DFT results

formula	theory	formation enthalpy [eV/atom]
CdI2-type hafnium(IV) telluride	r2SCAN	-0.99